{"formula": "CrC₂O₄F₆", "sg": "R-3m, rhombohedral", "xc": "r²SCAN+rVV10", "unit cell volume (hexagonal axes) [Å³]": 588.1, "number of formula units Z": 3}
{"formula": "MgSc₂InN", "sg": "P4/mmm, tetragonal", "xc": "LDA", "volume of the conventional unit cell (5 atoms) [Å³]": 82.24}
{"formula": "TiCo₂Al₂", "sg": "R3m, rhombohedral", "xc": "EAM (force field)", "remark": "doubtful: it relaxed to a cell whose proportions differ from the given one's by over 8%", "unit cell volume (hexagonal axes, 15 atoms) [Å³]": 218.8}
{"formula": "hcp Y", "sg": "P6₃/mmc, hexagonal", "xc": "PET-OMAD-S (machine-learned potential)", "unit cell volume (2 atoms) [Å³]": 62.65}
{"formula": "Sn₂GeC₅", "sg": "P3m1, trigonal", "xc": "LDA", "unit-cell volume (Z = 1) [Å³]": 97.34, "volume per atom [Å³]": 12.17}
{"formula": "RbCaBr₃", "sg": "Pm-3m, cubic", "xc": "MS-PBEl", "unit-cell volume [Å³]": 196.3, "number of atoms in the cell": 5}
{"formula": "ZrWN₂", "sg": "P-6m2, hexagonal", "xc": "PBE", "volume of the conventional unit cell [Å³]": 51.90, "number of atoms in the cell": 4}
{"formula": "RbKS₅", "sg": "Cm, monoclinic", "xc": "MACE-MPA-0 (machine-learned potential)", "unit-cell volume (14 atoms) [Å³]": 467.9, "volume per atom [Å³]": 33.42}
{"formula": "Na₆AsPSe₈", "sg": "P-4, tetragonal", "xc": "MACE-MPA-0 (machine-learned potential)", "remark": "doubtful", "unit cell volume (16 atoms) [Å³]": 413.2, "volume per atom [Å³]": 25.82}
{"formula": "PuPt₂Si₂", "sg": "P4/nmm, tetragonal", "xc": "MACE-MPA-0 (machine-learned potential)", "remark": "not the ground state", "cell volume V [Å³]": 177.0, "number of atoms in the cell": 10, "volume per atom [Å³]": 17.70}
{"formula": "Ca3SiO5", "sg": "I4/mcm", "xc": "LDA", "volume of the conventional unit cell (36 atoms) [Å³]": 412.9, "volume per atom [Å³]": 11.47}
{"formula": "GeC", "sg": "Cmc2₁, orthorhombic", "xc": "PET-OMat-S (machine-learned potential)", "cell volume V (Z = 12) [Å³]": 292.8, "volume per atom [Å³]": 12.20}
{"formula": "Co₄Zn", "sg": "I4/m, tetragonal", "xc": "r²SCAN", "conventional cell volume (Z = 2) [Å³]": 114.0}
{"formula": "Pu₂O₂S", "sg": "P-3m1, trigonal", "xc": "r²SCAN", "unit-cell volume [Å³]": 88.59, "number of formula units Z": 1}
{"formula": "CaLa₄Zn₅", "sg": "P4/mmm, tetragonal", "xc": "PET-MAD-S 1.6 (machine-learned potential)", "unit-cell volume [Å³]": 259.6, "number of atoms in the cell": 10}
{"formula": "HfWO5", "sg": "Pm", "xc": "r²SCAN+rVV10", "cell volume V (Z = 1) [Å³]": 93.47}
{"formula": "TiAlGa₂O₆", "sg": "R3, rhombohedral", "xc": "MACE-MPA-0 (machine-learned potential)", "cell volume (hexagonal axes) [Å³]": 296.6, "number of atoms in the cell": 30}
{"formula": "Ti5NbFe4", "sg": "R-3m", "xc": "revTPSS", "unit-cell volume (hexagonal axes, 30 atoms) [Å³]": 401.4, "volume per atom [Å³]": 13.38}
{"formula": "TlAgCd₂S₄", "sg": "I-4, tetragonal", "xc": "PBEsol", "unit-cell volume [Å³]": 396.6, "number of atoms in the cell": 16}
{"formula": "IrCdTlH₆", "sg": "P312, trigonal", "xc": "r²SCAN", "unit cell volume [Å³]": 117.5, "number of formula units Z": 1}
{"formula": "AgPb₁₅Te₂₄", "sg": "P1, triclinic", "xc": "r²SCAN+rVV10", "cell volume V (Z = 1) [Å³]": 1338, "volume per atom [Å³]": 33.45}
{"formula": "AcGaO3", "sg": "R-3c", "xc": "r²SCAN", "unit cell volume (hexagonal axes) [Å³]": 369.3, "number of atoms in the cell": 30, "volume per atom [Å³]": 12.31}
{"formula": "Li₃Mn(CO₃)₂(O₂)", "sg": "P-1, triclinic", "xc": "r²SCAN+U", "cell volume V [Å³]": 137.5, "number of formula units Z": 1}
{"formula": "YPdAl4", "sg": "Cmcm", "xc": "r²SCAN", "unit cell volume (Z = 4) [Å³]": 437.5}
{"formula": "BiSeCl", "sg": "P6₃mc, hexagonal", "xc": "HSE06+D3", "unit cell volume (Z = 2) [Å³]": 182.8, "volume per atom [Å³]": 30.46}
{"formula": "In₈AlGaAs₁₀", "sg": "Cm, monoclinic", "xc": "PBEsol", "cell volume (40 atoms) [Å³]": 1079}
{"formula": "CoGe₂", "sg": "C2/m, monoclinic", "xc": "PBEsol", "cell volume V (Z = 4) [Å³]": 169.5}
{"formula": "PbPdF₅", "sg": "C2/c, monoclinic", "xc": "r²SCAN", "unit cell volume (28 atoms) [Å³]": 408.8}
{"formula": "TiZr₂TaSi₄", "sg": "Pmmm, orthorhombic", "xc": "PET-OMAD-S (machine-learned potential)", "volume of the conventional unit cell (Z = 1) [Å³]": 129.2}
{"formula": "Mo₄Ru₃Co", "sg": "I4/mmm, tetragonal", "xc": "r²SCAN", "cell volume [Å³]": 226.6, "number of atoms in the cell": 16, "volume per atom [Å³]": 14.16}
{"formula": "TiNbBi", "sg": "P4/nmm, tetragonal", "xc": "optB88-vdW", "unit cell volume (Z = 2) [Å³]": 122.6}
{"formula": "SiSe", "sg": "Cmc2₁, orthorhombic", "xc": "rev-vdW-DF2", "cell volume (Z = 4) [Å³]": 194.3}